Computed values

[HSE12s] monoclinic ZnCd2MgSO3 in Pm, +0.8% uniaxial strain along [010] (remark: without LO-TO splitting): highest optical phonon frequency at Γ = 542 1/cm
[r²SCAN] ScAgSe2 in P3m1 (remark: without LO-TO splitting): highest optical phonon frequency at Γ = 267 1/cm
[PET-OMat-S (machine-learned potential)] Hf2Pt6C in Fm-3m (remark: without LO-TO splitting): highest optical phonon frequency at Γ = 429 1/cm
[HISS+SOC] monoclinic YGaK2O4 in P2/m, on the lattice of K2GaInO4 (remark: without LO-TO splitting): highest optical phonon frequency at Γ = 619 1/cm
[PET-OMat-S (machine-learned potential)] rhombohedral Al2NiCo2 in R3m (remark: without LO-TO splitting): highest optical phonon frequency at Γ = 381 1/cm
[r2SCAN+U] monoclinic Co2P5O15 in P2/c (remark: without LO-TO splitting): highest optical phonon frequency at Γ = 1261 1/cm
[r2SCANh] beta-sodium azide (remark: without LO-TO splitting): highest optical phonon frequency at Γ = 2223 1/cm
[PET-OMAD-S (machine-learned potential)] rhombohedral ordered Ga0.375Al0.625Sb in R3m (remark: without LO-TO splitting): highest optical phonon frequency at Γ = 324 1/cm
[GGA-PBEsol] hexagonal SnAg5 in P-62m (remark: without LO-TO splitting): highest optical phonon frequency at Γ = 165 1/cm
[HSEsol] tetragonal ordered In0.75Al0.25P in I-42m (remark: without LO-TO splitting): highest optical phonon frequency at Γ = 427 1/cm
[GGA-PBEsol] orthorhombic GaFe3 in Immm, +2% uniaxial strain along [010] (remark: without LO-TO splitting): highest optical phonon frequency at Γ = 303 1/cm
[GGA-PBEsol] tetragonal In2La4O in I4/mmm (remark: without LO-TO splitting): highest optical phonon frequency at Γ = 343 1/cm
[GGA-PBEsol] tetragonal Zn4Nb3Hf in I4/mmm (remark: without LO-TO splitting): highest optical phonon frequency at Γ = 251 1/cm
[r²SCAN] magnesium chloride, free-standing 2D crystal, +0.5% biaxial strain in its plane (remark: without LO-TO splitting): highest optical phonon frequency at Γ = 397 1/cm
[PET-OMat-S (machine-learned potential)] cubic ordered Cd0.25Zn0.75Te in P-43m, on the lattice of PbZn3Te4 (remark: without LO-TO splitting): highest optical phonon frequency at Γ = 146 1/cm
[r²SCAN] rhombohedral KH3F4 in R-3c (remark: without LO-TO splitting): highest optical phonon frequency at Γ = 3188 1/cm
[GGA-PBEsol] Heusler GaRu2Ti (remark: without LO-TO splitting): highest optical phonon frequency at Γ = 224 1/cm
[GGA-PBEsol] monoclinic Mg3RbCsSiAs4 in P2, +4.5% shear strain between [010] and [100] (remark: without LO-TO splitting): highest optical phonon frequency at Γ = 371 1/cm
[SevenNet-0 (machine-learned potential)] hexagonal GaZr4O2S in P-6m2 (remark: without LO-TO splitting): highest optical phonon frequency at Γ = 397 1/cm
[SevenNet-0 (machine-learned potential)] hexagonal Al5Cr in P-62m (remark: without LO-TO splitting): highest optical phonon frequency at Γ = 321 1/cm
[MACE-MPA-0 (machine-learned potential)] orthorhombic GaTi3C in Cmcm, -0.8% uniaxial strain along [001] (remark: without LO-TO splitting): highest optical phonon frequency at Γ = 491 1/cm
[r²SCAN] rhombohedral CuAsO3 in R-3 (remark: has imaginary modes; without LO-TO splitting): highest optical phonon frequency at Γ = 665 1/cm
[r²SCAN] Nb3Au2 in I4/mmm, -1.2% biaxial strain in the (001) plane (remark: without LO-TO splitting): highest optical phonon frequency at Γ = 248 1/cm
[r2SCAN+rVV10] trigonal mercuric bromide in P3m1 (remark: without LO-TO splitting): highest optical phonon frequency at Γ = 151 1/cm
[r²SCAN] orthorhombic OsTeSe in Pmn2_1 (remark: without LO-TO splitting): highest optical phonon frequency at Γ = 261 1/cm
[PET-OMAD-S (machine-learned potential)] tetragonal Pd2LaMgLi in I-4m2, +0.8% uniaxial strain along [100] (remark: without LO-TO splitting): highest optical phonon frequency at Γ = 404 1/cm
[GFN1-xTB (tight binding)] trigonal TiSi4C5 in P3m1 (remark: without LO-TO splitting): highest optical phonon frequency at Γ = 798 1/cm
[PET-OMat-S (machine-learned potential)] rhombohedral CdLi2GeBr6 in R3 (remark: without LO-TO splitting): highest optical phonon frequency at Γ = 224 1/cm
[GGA-PBEsol] rhombohedral AlHf2N in R-3m (remark: without LO-TO splitting): highest optical phonon frequency at Γ = 549 1/cm